Computed values

Formula, Case, Method, Remark, Formation energy with Fermi level in mid gap [eV]
thortveitite-type magnesium pyrophosphate, "point defect Mgᵢ, optimal growth conditions for forming the defect", r²SCAN with HSE06 band edges, further charges may be stable, 2.80